First-principles data

## YCuSeS (P3m1), at 300 K
r2SCAN results
lattice thermal conductivity along the a axis: 3.8 W/(m·K)
lattice contribution to the b-axis thermal conductivity: 3.8 W/(m·K)
phonon thermal conductivity parallel to c: 2.8 W/(m·K)

## strontium zinc nitride Sr6ZnN (C2/m)
r²SCAN+rVV10 results
formation energy from the elements: -0.25 eV atom⁻¹

## BaSrPH (P21/c)
r²SCAN+rVV10 results
formation energy from the elements: -1.07 eV atom⁻¹

## CoPd3 (P4/mmm), (100) surface, ending in half a plane of CoPd over 2 Pd
r2SCAN results
local moment on the cobalt atoms nearest the surface: 2.25 μB
local moment on the palladium atoms nearest the surface: 0.18 μB